Calculated properties

[r2SCAN] CaZnOS (space group Cmc21): number of 3d electrons per zinc atom in filled states = 9.9, occupied Zn 3d band center relative to the valence band maximum = -5.33 eV, number of 2p electrons per oxygen atom in filled states = 5.4, occupied O 2p band center relative to the valence band maximum = -2.29 eV, number of 3p electrons per sulfur atom in filled states = 5.4, occupied S 3p band center relative to the valence band maximum = -1.83 eV
[r2SCAN] La-Hf-Zr-Ir compound LaHfZrIr2 (space group I-4m2): number of 5d electrons per lanthanum atom in filled states = 2.1, centroid of the occupied La 5d PDOS (E_F = 0) = -2.17 eV, number of 4f electrons per lanthanum atom in filled states = 0.1, centroid of the occupied La 4f PDOS (E_F = 0) = -1.92 eV, number of 5d electrons per hafnium atom in filled states = 2.9, centroid of the occupied Hf 5d PDOS (E_F = 0) = -2.37 eV
[r2SCAN+rVV10] C30H22N4O8 (space group P-1): number of 2p electrons per carbon atom in filled states = 2.6, occupied C 2p band center relative to the valence band maximum = -4.98 eV, number of 1s electrons per hydrogen atom in filled states = 0.6, occupied H 1s band center relative to the valence band maximum = -6.18 eV, number of 2p electrons per oxygen atom in filled states = 4.7, occupied O 2p band center relative to the valence band maximum = -3.00 eV
[r2SCAN] Ba2Ca3Al3Ge4 (space group P-62m): number of 5p electrons per barium atom in filled states = 6.0, centroid of the occupied Ba 5p PDOS (E_F = 0) = -13.91 eV, number of 3p electrons per aluminum atom in filled states = 2.5, centroid of the occupied Al 3p PDOS (E_F = 0) = -3.09 eV, number of 4s electrons per germanium atom in filled states = 1.5, centroid of the occupied Ge 4s PDOS (E_F = 0) = -8.52 eV
[r2SCAN] erbium cobalt telluride Er5Co2Te2 (space group Cmcm): number of 5p electrons per tellurium atom in filled states = 4.5, centroid of the occupied Te 5p PDOS (E_F = 0) = -4.05 eV
[r2SCAN] Zr-Ni-Ga compound Zr4NiGa (space group I422): number of 4p electrons per gallium atom in filled states = 2.6, centroid of the occupied Ga 4p PDOS (E_F = 0) = -2.33 eV
[r2SCAN] Ca2MgAsN (space group P4/mmm): number of 4s electrons per arsenic atom in filled states = 1.8, centroid of the occupied As 4s PDOS (E_F = 0) = -10.09 eV, number of 4p electrons per arsenic atom in filled states = 4.9, centroid of the occupied As 4p PDOS (E_F = 0) = -1.97 eV, number of 2p electrons per nitrogen atom in filled states = 5.0, centroid of the occupied N 2p PDOS (E_F = 0) = -2.45 eV
[r2SCAN] UPu4S10 (space group I4/m): number of 6d electrons per uranium atom in filled states = 2.4, number of 5f electrons per uranium atom in filled states = 2.8, centroid of the occupied U 5f PDOS (E_F = 0) = -1.24 eV, number of 6d electrons per plutonium atom in filled states = 2.2, number of 5f electrons per plutonium atom in filled states = 5.1, centroid of the occupied Pu 5f PDOS (E_F = 0) = -1.49 eV
[r2SCAN+rVV10] C16H13NO2 (space group P-1): number of 2p electrons per carbon atom in filled states = 2.8, occupied C 2p band center relative to the valence band maximum = -4.45 eV, number of 1s electrons per hydrogen atom in filled states = 0.7, occupied H 1s band center relative to the valence band maximum = -5.28 eV, number of 2p electrons per oxygen atom in filled states = 4.7, occupied O 2p band center relative to the valence band maximum = -3.20 eV
[r2SCAN+rVV10] spinel Ho2CdS4: number of 5d electrons per holmium atom in filled states = 1.8, number of 4d electrons per cadmium atom in filled states = 10, occupied Cd 4d band center relative to the valence band maximum = -7.55 eV, number of 3p electrons per sulfur atom in filled states = 4.9, occupied S 3p band center relative to the valence band maximum = -1.75 eV
[r2SCAN] lanthanum platinum aluminum silicide La2Pt6AlSi (space group Pmmn): number of 3p electrons per aluminum atom in filled states = 2.2, centroid of the occupied Al 3p PDOS (E_F = 0) = -3.59 eV, number of 3p electrons per silicon atom in filled states = 2.8, centroid of the occupied Si 3p PDOS (E_F = 0) = -4.49 eV
[r2SCAN] Ti-Fe-Ni compound Ti4FeNi (space group F-43m): number of 3d electrons per titanium atom in filled states = 2.9, centroid of the occupied Ti 3d PDOS (E_F = 0) = -1.62 eV, number of 3d electrons per iron atom in filled states = 6.8, centroid of the occupied Fe 3d PDOS (E_F = 0) = -2.39 eV, number of 3d electrons per nickel atom in filled states = 8.8, centroid of the occupied Ni 3d PDOS (E_F = 0) = -2.75 eV
[r2SCAN+rVV10] thallium plutonium hafnium telluride Tl3Pu3HfTe8 (space group R-3m): number of 5d electrons per hafnium atom in filled states = 2.7, number of 5s electrons per tellurium atom in filled states = 1.6, occupied Te 5s band center relative to the valence band maximum = -10.60 eV, number of 5p electrons per tellurium atom in filled states = 4.4, occupied Te 5p band center relative to the valence band maximum = -2.12 eV